Calculations on the (001) facet of CsGdSiS$_{4}$ in P2$_{1}$2$_{1}$2$_{1}$ (outermost layer Cs, subsurface S) with r2SCAN+rVV10 yield an isotropic surface stress f (tensile positive) of 0.1 N/m.
Calculations on the (100) facet of TiNiSi-type MnCoSi (outermost layer Mn, subsurface Co) with r2SCAN yield an isotropic surface stress f (tensile positive) of -1.0 N/m.